Computed values

GaIrMg (space group #62) by DFT-PBEsol => cell volume (Z = 4) 195.1 Å³
CaO4Rb2Sn (space group #82) by DFT-r2SCAN => unit-cell volume (16 atoms) 326.4 Å³, volume per atom 20.40 Å³
As2Mg (space group #98) by r²SCAN-L => unit cell volume 288.4 Å³, number of formula units Z 4, volume per atom 24.03 Å³
Al9NiRu2Ti4 (space group #99) by DFT-r2SCAN => cell volume V (16 atoms) 235.9 Å³
HfTe2 (space group #12) by PBE+D3(BJ) => volume of the unit cell 171.6 Å³, number of atoms in the cell 6, volume per atom 28.60 Å³
F6GaLiPd (space group #163) by PET-OMat-S (machine-learned potential) => volume of the conventional unit cell (Z = 2) 214.8 Å³
Mo2NiRu (space group #123) by DFT-r2SCAN => unit cell volume 54.83 Å³, number of formula units Z 1
Bi2BrTe (space group #166) by optB86b-vdW => volume of the conventional unit cell (hexagonal axes) 842.4 Å³, number of atoms in the cell 24
AuCdP3 (space group #12) by DFT-PBEsol => volume of the unit cell (20 atoms) 396.0 Å³, volume per atom 19.80 Å³
Al3Sb3Zr10 (space group #189) by DFT-r2SCAN => volume of the conventional unit cell (Z = 1) 347.0 Å³
KVF6 (space group R-3) by DFT-r2SCAN => unit-cell volume (hexagonal axes) 334.1 Å³, number of atoms in the cell 24
Cr4Mn7NiO16 (space group #21) by PBE+U => unit cell volume 635.6 Å³, number of formula units Z 2
BaO6Ta2 (space group #123) by DFT-r2SCAN => conventional cell volume (Z = 1) 127.2 Å³
Li2Ni3O8Sn (space group #12) by r²SCAN+U => conventional cell volume 284.2 Å³, number of atoms in the cell 28
GeTe3Tl (space group #162) by r²SCAN+rVV10 => volume of the conventional unit cell (Z = 2) 320.5 Å³
Y2ScAlN4 (space group Pmm2) by DFT-r2SCAN => unit-cell volume 99.12 Å³, number of atoms in the cell 8
rock-salt HLi by PET-OMAD-S (machine-learned potential) => volume of the unit cell (Z = 4) 62.40 Å³
IrCo (space group Fddd) by DFT-PBEsol (remark: doubtful: it relaxed to a cell whose proportions differ from the given one's by over 8%) => unit-cell volume (16 atoms) 194.2 Å³
BaHgOSe (space group #6) by DFT-PBE => volume of the unit cell 403.1 Å³, number of formula units Z 4
N2NbTi (space group #141) by PET-OMAD-S (machine-learned potential) => unit cell volume (16 atoms) 159.0 Å³
Ti2Ni2RhPtAl2 (space group P-4m2) by DFT-r2SCAN => unit cell volume 109.4 Å³, number of atoms in the cell 8
F6LiNiRb2 (space group #225) by DFT-PBEsol => conventional cell volume (40 atoms) 528.9 Å³
hexagonal CdS by CHGNet 0.3.0 (machine-learned potential) => cell volume 104.9 Å³, number of formula units Z 2
Li2O2Pt (space group #71) by DFT-r2SCAN => unit-cell volume 104.4 Å³, number of atoms in the cell 10